Calculated properties

When Se on the P site (Se_P) in ZnAlPSe (R3m) (in the growth that favours it most) is calculated with r²SCAN with HSE06 band edges, the ΔEf(q = +1) with the Fermi energy at the VBM is -1.34 eV, the ΔEf(q = 0) with the Fermi energy at the VBM is 1.51 eV and the ΔEf(q = -1) with the Fermi energy at the VBM is 4.40 eV.